Calculated properties

Task: estimate the PW91 result for AuMnC2O6 (space group R-3).
Answer: unit cell volume (hexagonal axes) 339.5 Å³, number of atoms in the cell 30 and volume per atom 11.32 Å³

Task: estimate the HSEsol result for Lu₂ZrO₅ (space group Cmcm, No. 63).
Answer: unit cell volume (Z = 4) 469.1 Å³

Task: estimate the DFT-PBE result for hcp Zr.
Answer: unit cell volume (2 atoms) 46.80 Å³

Task: estimate the DFT-PBEsol result for antiperovskite Ti₃AlN.
Answer: unit cell volume (5 atoms) 68.20 Å³

Task: estimate the DFT-r2SCAN result for Zr3NbO (space group Pm-3m).
Answer: unit cell volume (5 atoms) 90.35 Å³

Q: What does r²SCAN+U give for WO₂ (space group P2₁/c, No. 14)?
A: The unit cell volume is 143.8 Å³ and the number of formula units Z is 4.

Q: What does DFT-r2SCAN give for Ba₃SrTa₂O₉ (space group P6₃/mmc, No. 194)?
A: The unit cell volume is 500.9 Å³ and the number of formula units Z is 2.

Task: estimate the vdW-DF-cx result for BaHfF6 (space group Cmme) (remark: doubtful: it relaxed to a cell whose proportions differ from the given one's by over 8%).
Answer: unit cell volume 459.9 Å³ and number of atoms in the cell 32